Calculated properties

Formula  Space group  System  Functional  Speed of longitudinal sound [km/s]
Ge2TeSe  R3m  temperature: 600, bands: hse06, carriers: holes, doping: 19  derived from strained cells' stresses (r²SCAN+rVV10)  3.2